DFT results

r²SCAN with spin–orbit coupling predicts that 2H-copper(I) ferrite has a magnetic anisotropy constant K of 0.72 MJ/m³.
r²SCAN with spin–orbit coupling gives MnYC2 (P63/mmc) a magnetic anisotropy constant K of -0.97 MJ/m³ and a MAE of -0.30 meV per magnetic atom.
r²SCAN with spin–orbit coupling predicts that manganese hexafluorozirconate (MnZrF6) (R-3) has a magnetic anisotropy constant K of -0.072 MJ/m³ and a MAE of -0.059 meV per magnetic atom.
r²SCAN with spin–orbit coupling gives RuFeY (Imma) a magnetic anisotropy constant K of 0.71 MJ/m³, a MAE of 0.23 meV per magnetic atom, a magnetic hardness parameter κ of 1.51, an upper limit of the energy product of 77 kJ/m³ and a net spin magnetization of 0.62 T.
r²SCAN with spin–orbit coupling predicts that C18H12Br2MnN6 (P-1) has a magnetic anisotropy constant K of 0.082 MJ/m³ and a MAE of 0.23 meV per magnetic atom.
r²SCAN with spin–orbit coupling gives Ni2Pt3Zn (P4/mmm) a magnetic anisotropy constant K of -5.52 MJ/m³, a MAE of -1.4 meV per magnetic atom and a net spin magnetization of 0.38 T.
r²SCAN with spin–orbit coupling predicts that ordered Mn2Ga0.5Al0.5C (P-6m2) has a magnetic anisotropy constant K of -0.59 MJ/m³ and a MAE of -0.083 meV per magnetic atom.
r²SCAN with spin–orbit coupling gives Ni4Rh4Zn (I4/mmm) a magnetic anisotropy constant K of 2.61 MJ/m³, a MAE of 0.23 meV per magnetic atom, a magnetocrystalline anisotropy field μ₀H_A of 9.1 T, a magnetic hardness parameter κ of 2.51, an upper limit of the energy product of 104 kJ/m³ and a net spin magnetization of 0.72 T.